Computed values

Q: What does DFT (LDA) give for InBPSb [Pmm2, no. 25]?
A: The conventional cell volume is 83.04 Å³ and the number of atoms in the cell is 4.

Q: What does DFT-r2SCAN give for IrNiMg2 [P4/mmm, no. 123]?
A: The unit cell volume (4 atoms) is 57.08 Å³.

Q: What does r2SCAN+rVV10 give for YCeK2Se4 [P2/m, no. 10]?
A: The unit cell volume (Z = 1) is 238.8 Å³ and the volume per atom is 29.85 Å³.

Q: What does PET-OMat-S (machine-learned potential) give for CaZn2P2 [P-3m1]?
A: The volume of the unit cell (5 atoms) is 97.00 Å³.

Q: What does r2SCAN+rVV10 give for UKRb2S4 [P2/m, no. 10]?
A: The cell volume (8 atoms) is 237.5 Å³ and the volume per atom is 29.69 Å³.

Task: estimate the DFT-PBE result for In2AgPtMg2 [F222, no. 22].
Answer: unit cell volume (24 atoms) 499.2 Å³

Q: What does PET-MAD-S 1.6 (machine-learned potential) give for RhPtZnSn [Pmmm]?
A: The unit-cell volume is 62.13 Å³ and the number of atoms in the cell is 4.

Task: estimate the DFT-r2SCAN result for ScSrCsF6 [Imma, no. 74].
Answer: unit cell volume 673.2 Å³, number of formula units Z 4 and volume per atom 18.70 Å³